According to r2SCAN, NbVMn$_2$ in P4/mmm has an interband ε2 (0.5 eV) of 39, an interband ε2 (0.75 eV) of 31, an interband ε2 (1 eV) of 24, an interband ε2 (1.25 eV) of 21, an interband ε2 (1.5 eV) of 17 and an interband ε2 (2 eV) of 18.
At the r2SCAN level, Ba$_3$Pd$_2$Zn$_9$ in Immm shows an interband ε2 (3 eV) of 6.8 and an interband ε2 (5 eV) of 4.1.
At the r2SCAN level, Ni5SnS in P4/mmm shows an interband ε2 (3 eV) of 8.1 and an interband ε2 (5 eV) of 7.8.
According to r2SCAN, Mg2Ir5B2As in P4/mbm has an interband ε2 (0.5 eV) of 37, an interband ε2 (0.75 eV) of 28, an interband ε2 (1 eV) of 21, an interband ε2 (1.25 eV) of 16, an interband ε2 (1.5 eV) of 20 and an interband ε2 (2 eV) of 18.
According to r2SCAN, WCr2Ni9 in P4/mmm has an interband ε2 (0.5 eV) of 99, an interband ε2 (0.75 eV) of 66, an interband ε2 (1 eV) of 47, an interband ε2 (1.25 eV) of 40, an interband ε2 (1.5 eV) of 38 and an interband ε2 (2 eV) of 38.
At the r2SCAN level, Sc$_5$NbC$_4$ in C2/m shows an interband ε2 (3 eV) of 8.6 and an interband ε2 (5 eV) of 7.4.
According to r2SCAN, Rh$_3$PtGa$_4$ in I4/mmm has an interband ε2 (3 eV) of 11 and an interband ε2 (5 eV) of 6.0.
At the r2SCAN+rVV10 level, K$_2$N$_3$ in Fdd2 shows an interband ε2 (0.5 eV) of 0.00, an interband ε2 (0.75 eV) of 0.05, an interband ε2 (1 eV) of 0.10, an interband ε2 (1.25 eV) of 0.19, an interband ε2 (1.5 eV) of 0.56 and an interband ε2 (2 eV) of 2.6.
According to r2SCAN, Sr5CaAu6 in Immm has an interband ε2 (0.5 eV) of 12, an interband ε2 (0.75 eV) of 5.5, an interband ε2 (1 eV) of 4.5, an interband ε2 (1.25 eV) of 4.6, an interband ε2 (1.5 eV) of 4.6 and an interband ε2 (2 eV) of 4.1.
According to r2SCAN, CaLa$_2$InC in P4/mmm has an interband ε2 (3 eV) of 9.1 and an interband ε2 (5 eV) of 7.4.
At the r2SCAN level, NiPtSn$_2$ in P$\bar{3}$m1 shows an interband ε2 (3 eV) of 14 and an interband ε2 (5 eV) of 7.9.
At the r2SCAN level, SrMgIr$_2$Ga$_2$ in P$\bar{3}$m1 shows an interband ε2 (0.5 eV) of 24, an interband ε2 (0.75 eV) of 35, an interband ε2 (1 eV) of 27, an interband ε2 (1.25 eV) of 22, an interband ε2 (1.5 eV) of 26 and an interband ε2 (2 eV) of 14.
According to r2SCAN, Nb$_2$Pd$_9$Sb in P4/mmm has an interband ε2 (0.5 eV) of 51, an interband ε2 (0.75 eV) of 63, an interband ε2 (1 eV) of 40, an interband ε2 (1.25 eV) of 41, an interband ε2 (1.5 eV) of 42 and an interband ε2 (2 eV) of 35.
At the r2SCAN level, Ca2Zn4In3Al in P-4m2 shows an interband ε2 (0.5 eV) of 24, an interband ε2 (0.75 eV) of 22, an interband ε2 (1 eV) of 15, an interband ε2 (1.25 eV) of 13, an interband ε2 (1.5 eV) of 16 and an interband ε2 (2 eV) of 27.
According to r2SCAN, CaMg$_2$Ge$_2$ in P4/nmm has an interband ε2 (0.5 eV) of 16, an interband ε2 (0.75 eV) of 9.6, an interband ε2 (1 eV) of 6.5, an interband ε2 (1.25 eV) of 4.4, an interband ε2 (1.5 eV) of 3.6 and an interband ε2 (2 eV) of 11.
At the r2SCAN level, Sc$_3$TiRu$_4$ in R$\bar{3}$m shows an interband ε2 (3 eV) of 19 and an interband ε2 (5 eV) of 15.
At the r2SCAN level, Pd7Te3 in C2/m shows an interband ε2 (3 eV) of 11 and an interband ε2 (5 eV) of 6.4.
According to r2SCAN, Ti$_3$Pd$_{12}$Al in P4/mmm has an interband ε2 (3 eV) of 27 and an interband ε2 (5 eV) of 6.3.
At the r2SCAN+rVV10 level, CuAu$_2$InTe$_4$ in I$\bar{4}$2m shows an interband ε2 (3 eV) of 4.9 and an interband ε2 (5 eV) of 9.7.
According to r2SCAN, ScTa$_4$C$_5$ in R$\bar{3}$m has an interband ε2 (0.5 eV) of 67, an interband ε2 (0.75 eV) of 46, an interband ε2 (1 eV) of 22, an interband ε2 (1.25 eV) of 16, an interband ε2 (1.5 eV) of 11 and an interband ε2 (2 eV) of 8.3.
According to r2SCAN, Ca$_3$MgGa$_2$ in P4/mmm has an interband ε2 (0.5 eV) of 62, an interband ε2 (0.75 eV) of 50, an interband ε2 (1 eV) of 30, an interband ε2 (1.25 eV) of 18, an interband ε2 (1.5 eV) of 13 and an interband ε2 (2 eV) of 11.
According to r2SCAN, CoNiSn$_6$ in C2/m has an interband ε2 (0.5 eV) of 84, an interband ε2 (0.75 eV) of 91, an interband ε2 (1 eV) of 80, an interband ε2 (1.25 eV) of 47, an interband ε2 (1.5 eV) of 38 and an interband ε2 (2 eV) of 26.
At the r2SCAN+rVV10 level, Ba3Au2 in R-3m shows an interband ε2 (0.5 eV) of 37, an interband ε2 (0.75 eV) of 22, an interband ε2 (1 eV) of 29, an interband ε2 (1.25 eV) of 28, an interband ε2 (1.5 eV) of 18 and an interband ε2 (2 eV) of 7.2.
At the r2SCAN level, V6Mo5Rh in Immm shows an interband ε2 (0.5 eV) of 121, an interband ε2 (0.75 eV) of 65, an interband ε2 (1 eV) of 55, an interband ε2 (1.25 eV) of 46, an interband ε2 (1.5 eV) of 37 and an interband ε2 (2 eV) of 29.
At the r2SCAN level, MoNiP in Pnma shows an interband ε2 (3 eV) of 18 and an interband ε2 (5 eV) of 9.8.
According to r2SCAN, Sr$_4$Pd$_5$PtP$_6$ in Immm has an interband ε2 (3 eV) of 9.1 and an interband ε2 (5 eV) of 6.4.
According to r2SCAN, Sr2MgNi3Sn4 in P-4m2 has an interband ε2 (0.5 eV) of 57, an interband ε2 (0.75 eV) of 32, an interband ε2 (1 eV) of 24, an interband ε2 (1.25 eV) of 19, an interband ε2 (1.5 eV) of 15 and an interband ε2 (2 eV) of 9.7.
At the r2SCAN level, LaCuGa2Al4 in P4/mmm shows an interband ε2 (3 eV) of 28 and an interband ε2 (5 eV) of 7.8.
At the r2SCAN level, CaLa4N4 in I4/m shows an interband ε2 (0.5 eV) of 11, an interband ε2 (0.75 eV) of 7.8, an interband ε2 (1 eV) of 3.6, an interband ε2 (1.25 eV) of 3.6, an interband ε2 (1.5 eV) of 3.5 and an interband ε2 (2 eV) of 2.2.
At the r2SCAN level, Zr$_3$CTe in Cmcm shows an interband ε2 (3 eV) of 10 and an interband ε2 (5 eV) of 9.7.
At the r2SCAN level, La$_3$Pd$_2$Ag$_3$ in Cmcm shows an interband ε2 (0.5 eV) of 70, an interband ε2 (0.75 eV) of 48, an interband ε2 (1 eV) of 34, an interband ε2 (1.25 eV) of 25, an interband ε2 (1.5 eV) of 18 and an interband ε2 (2 eV) of 14.
According to r2SCAN, CaAu$_3$Al$_7$ in R$\bar{3}$c has an interband ε2 (3 eV) of 19 and an interband ε2 (5 eV) of 5.5.